Simulation summary

HSE gives substitutional P on the Si site (P_Si) in beta-Si3N4 (space group P63/m) a (+/-) transition level above the valence band of 4.02 eV and a (+/-) transition level below the conduction band of 1.76 eV.

r²SCAN with HSE06 band edges gives a vacancy on the Ta sublattice (V_Ta) in Sn2PtRuTa2 (space group I-42d) a (+/0) donor level above the valence band of 0.22 eV, a (+/0) donor level below the conduction band of 1.22 eV, a (0/-) acceptor level above the valence band of 0.32 eV, a (0/-) acceptor level below the conduction band of 1.12 eV, a (-/2-) double acceptor level above the valence band of 0.74 eV and a (-/2-) double acceptor level below the conduction band of 0.70 eV.

DD-RSH-CAM gives interstitial Li in antifluorite Na2Se (space group Fm-3m) a (+/0) donor level above the valence band of 4.21 eV and a (+/0) donor level below the conduction band of 0.09 eV.

HSE predicts that a vacancy on the Mg sublattice adjacent to a H interstitial defect (V_Mg–H_i) in rock-salt MgO has a (+/0) donor level above the valence band of 0.24 eV, a (+/0) donor level below the conduction band of 6.30 eV, a (0/-) acceptor level above the valence band of 0.72 eV, a (0/-) acceptor level below the conduction band of 5.83 eV, a (-/3-) transition level above the valence band of 6.51 eV and a (-/3-) transition level below the conduction band of 0.03 eV.